First-principles data

monoclinic Ni2AgSn6 (C2/m)
functional: SevenNet-l3i5 (machine-learned potential)
unit cell volume: 397.9 Å³
number of formula units Z: 2

tetragonal HfRu2In (P4/mmm)
functional: GGA-PBEsol
unit cell volume: 64.80 Å³
number of atoms in the cell: 4
volume per atom: 16.20 Å³

tetragonal CaLiSeF (P4/nmm)
functional: r²SCAN
unit cell volume: 136.1 Å³
number of formula units Z: 2

hexagonal UPt2Sn (P63/mmc)
functional: r²SCAN
remark: doubtful
unit cell volume (8 atoms): 175.8 Å³